Computed values

Ni3CoPt4 intermetallic in C2/m
functional: PBEsol
unit cell volume (Z = 2): 205.8 Å³
volume per atom: 12.86 Å³

cesium hydrogen selenate in P21/c
functional: PBEsol
unit cell volume (28 atoms): 489.6 Å³
volume per atom: 17.49 Å³

zirconium niobium aluminum carbide (ZrNbAlC) in P63mc
functional: r2SCAN-L
unit cell volume (8 atoms): 126.3 Å³

strontium tantalum niobium carbide (SrTaNb2C6) in Cm
functional: PET-MAD-S 1.6 (machine-learned potential)
cell volume V: 250.9 Å³
number of formula units Z: 2

Co2NiAg intermetallic in R3m
functional: MACE-MPA-0 (machine-learned potential)
unit cell volume (hexagonal axes, Z = 3): 154.2 Å³

Nb8Mo6FeNi intermetallic in Fmmm
functional: MACE-MPA-0 (machine-learned potential)
conventional cell volume (64 atoms): 1051 Å³

aluminum hafnium titanium oxide (Al4HfTiO10) in Amm2
functional: HSE06
volume of the unit cell: 338.2 Å³
number of formula units Z: 2
volume per atom: 10.57 Å³

carbon dioxide-III in Cmce
functional: HSE06+D3
remark: doubtful: two programs disagree under rVV10
volume of the unit cell (Z = 4): 182.0 Å³

cubic CsPbCl3 in Pm-3m
functional: optB88-vdW
cell volume V (Z = 1): 181.5 Å³

baddeleyite-type NbNO
functional: MS1
unit cell volume (Z = 4): 129.1 Å³
volume per atom: 10.76 Å³

Zr2S2SeTe in Pm
functional: r2SCAN+D3(BJ)-ATM
unit cell volume: 155.8 Å³
number of formula units Z: 1

FeGeSi30 in P1
functional: r2SCAN
unit-cell volume (Z = 1): 641.3 Å³

strontium manganite in P63/mmc
functional: PBEsol
remark: not the ground state
volume of the conventional unit cell: 121.7 Å³
number of formula units Z: 2

lithium nitride (Li5N) in C2/c
functional: r2SCAN
cell volume (Z = 4): 389.3 Å³
volume per atom: 16.22 Å³

magnesium tin selenide (Mg2SnSe4) in Cmmm
functional: r2SCAN+rVV10
volume of the unit cell (14 atoms): 326.2 Å³
volume per atom: 23.30 Å³

brannerite-type manganese metavanadate
functional: r2SCAN+U
volume of the unit cell (18 atoms): 203.2 Å³
volume per atom: 11.29 Å³